Computed values

NaNGeO (R3m)
functional: SCAN
hole mass (harmonic mean over directions): 1.334 m_e

YInO3 (R32)
functional: DFT-PBEsol
remark: doubtful
hole mass (harmonic mean over directions): 2.399 m_e

InAl3P4 (I-42m)
functional: DFT-PBEsol
hole mass (harmonic mean over directions): 0.312 m_e
shear modulus (Hill average): 41.98 GPa
Young's modulus (Hill average): 107.5 GPa
elastic constant C11: 119.6 GPa
elastic constant C12: 62.98 GPa

MoWS3Se (R3m), ε_biax = +1.5% in the (0001) plane
functional: GFN1-xTB (tight binding)
hole mass (harmonic mean over directions): 1.202 m_e

geikielite (TiMgO3) (R-3), using the MgGeO3 cell parameters
functional: DFT (LDA)
remark: doubtful
hole mass (harmonic mean over directions): 2.291 m_e

Ge2SiN4 (Cc), [100]–[010] shear strain: +2.4%
functional: DFT-PBEsol
remark: doubtful
hole mass (harmonic mean over directions): 1.411 m_e

GaBPSb (P3m1)
functional: DFT-PBEsol
hole mass (harmonic mean over directions): 0.235 m_e
shear modulus (Hill average): 65.49 GPa
Young's modulus (Hill average): 158.8 GPa
elastic constant C11: 193.3 GPa
elastic constant C12: 49.02 GPa

GaBP2 (P-4m2)
functional: DFT (LDA)
hole mass (harmonic mean over directions): 0.240 m_e

Zn4CdMg3O8 (R-3m)
functional: mBJ
remark: doubtful
hole mass (harmonic mean over directions): 0.832 m_e

KSbS2 (R-3m)
functional: DFT-PBE
remark: doubtful
hole mass (harmonic mean over directions): 1.348 m_e

rutile SnO2 (P4_2/mnm)
functional: TPSS
hole mass (harmonic mean over directions): 1.408 m_e

Ca2TiSnO6 (Pmm2)
functional: DFT-PBEsol
remark: doubtful
hole mass (harmonic mean over directions): 1.587 m_e

3C-SiC (F-43m), under uniaxial strain of +1% in the [110] direction
functional: DFT (LDA)
hole mass (harmonic mean over directions): 0.515 m_e
energy relative to the unstrained cell: 1.498 meV/atom
uniaxial stress, positive in tension: 4.733 GPa
observed: unstrained SiC (3C, F-43m): hole mass 0.45 m_e

Al2GaN3 (I4/mmm), +3% axial strain along [100] at fixed cross-section
functional: revTPSS
remark: doubtful
hole mass (harmonic mean over directions): 0.523 m_e

ZnCdS2 (P-4m2)
functional: DFT-PBEsol
hole mass (harmonic mean over directions): 0.332 m_e

AlH3 (R-3c), at 5 GPa
functional: GLLB-SC
hole mass (harmonic mean over directions): 0.993 m_e

BiNaSe2 (R-3m)
functional: DFT-PBEsol
remark: doubtful
hole mass (harmonic mean over directions): 0.654 m_e

rock-salt BaO (Fm-3m)
functional: DFT-PBE
hole mass (harmonic mean over directions): 1.050 m_e
shear modulus (Hill average): 35.45 GPa
Young's modulus (Hill average): 90.93 GPa
elastic constant C11: 116.8 GPa
elastic constant C12: 46.04 GPa
elastic constant C44: 35.49 GPa
observed: shear modulus 36 GPa (298 K), C11 125.7 GPa (single crystal, 293 K, ultrasonic), C12 49 GPa, C44 35.5 GPa (single crystal, 293 K, ultrasonic)

Zn2MgO3 (P3m1), under uniaxial strain of -2% in the [1-100] direction
functional: DFT-PBEsol
hole mass (harmonic mean over directions): 0.793 m_e
energy relative to the unstrained cell: 1.849 meV/atom
uniaxial stress, positive in tension: -2.330 GPa

Al2LuYO6 (P-3m1), ε_biax = +0.8% in the (10-10) plane
functional: DFT-PBE
hole mass (harmonic mean over directions): 1.265 m_e
energy relative to the unstrained cell: 1.269 meV/atom
mean in-plane stress, positive in tension: 2.193 GPa

Ga4InP5 (R3m), at 1.5 gigapascals
functional: DFT-PBEsol
hole mass (harmonic mean over directions): 0.260 m_e

Cd5STe4 (Cm)
functional: DFT-PBEsol
remark: doubtful: the gap is so narrow that the bands may be inverted
hole mass (harmonic mean over directions): 0.122 m_e

zinc-blende GaP (F-43m), at 4 GPa
functional: MS2
hole mass (harmonic mean over directions): 0.244 m_e
observed: GaP (cubic, F-43m) at ambient pressure: hole mass 0.6 m_e

YScInN3 (P3m1)
functional: PBE+SOC
remark: doubtful
hole mass (harmonic mean over directions): 0.423 m_e